DFT results

- HgBeTe2 (I-42d): r2SCAN meta-GGA r2SCAN electron-phonon coupling constant λ at a doping of 0.1 holes per atom 0.42, logarithmic average frequency of the Eliashberg function α²F(ω) from r2SCAN with 0.1 doped holes per atom 10.9 meV, superconducting critical temperature T<sub>c</sub> at a hole doping of 0.1 per atom (anisotropic theory, r2SCAN) 0.5 K, r2SCAN superconducting transition temperature at a doping of 0.1 holes per atom 0.5 K